With r2SCAN, we obtain for Ca<sub>2</sub>IrCu<sub>2</sub> (#15) a cell volume V of 385.6 Å³ and a number of formula units Z of 4.
With r2SCAN, we obtain for Na<sub>2</sub>CrHf<sub>2</sub>S<sub>6</sub> (#12) a cell volume of 470.4 Å³, a number of formula units Z of 2 and a volume per atom of 21.38 Å³.
With r2SCAN, we obtain for LiHfIrSn (#99) a volume of the conventional unit cell of 73.56 Å³ and a number of atoms in the cell of 4.
Calculations on MgZnO2 (Cm) with SevenNet-0 (machine-learned potential) yield a unit-cell volume of 197.2 Å³ and a number of formula units Z of 4.